tetragonal CrMn5Co2 [I4/mmm, no. 139] was studied in DFT-r2SCAN, where its volume per atom equals 12.8 Å^3/atom.

Within r2SCAN with spin–orbit coupling, monoclinic KTlZnCl4 [P2_1/m, no. 11] is found to have a valence-band spin splitting of 0.00 meV, a linear spin-splitting coefficient for holes of 0.00 eV Å, a conduction-band spin splitting of 0.00 meV and a spin-splitting coefficient α for conduction electrons of 0.00 eV Å.

NaNd(SO4)2 [P-1] (at 300 K) was studied in DFT-r2SCAN, where its third-order anharmonic force in classically sampled thermal configurations as a percent of the harmonic force equals 13.

Within DFT-r2SCAN, tetragonal ordered Sc4ZrZn0.5Hg0.5 [I4/mmm, no. 139] (-1% strain applied along the [110] axis) is found to have an average strain perpendicular to the loading direction of 0.285 %.

As measured, Cs2SnCl6 (Fm-3m) has a refractive index of 1.672 (cubic, at 589 nm). vacancy-ordered double perovskite cesium chlorostannate [Fm-3m, no. 225] was studied in DFT-HSE06, where its high-frequency relative permittivity equals 2.82, its RI equals 1.68, its Δn equals 0.000, its sub-gap reflectivity R equals 0.064 and its high-frequency polarizability α_∞ equals 24.5 Å³ per formula unit.

monoclinic La5Rh [C2/m, no. 12] was studied in DFT-r2SCAN, where its magnetization M equals 0.00 Bohr magnetons per atom.

Pd3B (001) [Pnma] on a Nb3Te (110) [Pm-3n] substrate was studied in r2SCAN+rVV10, where its ideal work of separation equals 4.63 J/m², its minimum interfacial distance equals 2.33 Å and its contact potential difference V_CPD equals 1.39 eV.

The O_Sb defect in cubic ordered In0.75Al0.25Sb [P-43m, no. 215] was studied in DFT-HSE06, where its (+/-) level relative to the valence band maximum equals 0.38 eV and its (+/-) level's depth below the conduction band minimum equals 0.46 eV.